DFT results

We ran r2SCAN+rVV10 on 1T-PtS2 [P-3m1] and found that its unit cell volume is 56.03 Å³ and its number of atoms in the cell is 3.
When InBa2AsO6 [Fm-3m] is calculated with OFR2, the unit cell volume (40 atoms) is 524.9 Å³ and the volume per atom is 13.12 Å³.
When AsF3 (arsenic(III) fluoride) [Pnma] is calculated with r2SCAN+rVV10, the unit cell volume is 244.6 Å³ and the number of atoms in the cell is 16.
When LiCs2SbF6 [P4/nmm] is calculated with r2SCAN+rVV10, the unit cell volume (Z = 2) is 356.4 Å³.